| Crystal | Symmetry | Method | Result |
|---|---|---|---|
| Cd3Zn2S3Te2 | I-4m2 | GGA-PBEsol | conventional cell volume 516.9 Å³; number of formula units Z 2 |
| Ca2Hg3Ge | R-3m | GGA-PBEsol | conventional cell volume (hexagonal axes, Z = 3) 426.9 Å³ |
| SrEuSe2 | P63mc | r²SCAN | conventional cell volume 241.8 Å³; number of formula units Z 2 |
| PdBrCl | P21/c | r²SCAN+rVV10 | conventional cell volume (Z = 4) 293.0 Å³; volume per atom 24.42 Å³ |
| sodium diselenide | P63/mmc | r²SCAN | conventional cell volume 202.2 Å³; number of atoms in the cell 8 |
| TlTaO3 | Fd-3m | r²SCAN | conventional cell volume 1212 Å³; number of formula units Z 16 |
| NaV2O5 | C2/m | r²SCAN | conventional cell volume 189.0 Å³; number of atoms in the cell 16 |
| HfNb2O7 | P21/c | r²SCAN+rVV10 | conventional cell volume (Z = 8) 940.8 Å³ |